Computed values

Formula & Space group & Functional & Electronic heat capacity coefficient γ [mJ/(mol K²)] \\
\hline
orthorhombic Zr$_{2}$NiSb & Amm2, No. 38 & PBEsol+DMFT & 9.224 \\
Y3CoAl3Si2 & P-62m & PBEsol+DMFT & 6.948 \\
hexagonal ZrNiAuAl & P-6m2, No. 187 & PBEsol+DMFT & 6.452 \\
VGe2 & P6222 & PBEsol+DMFT & 8.043 \\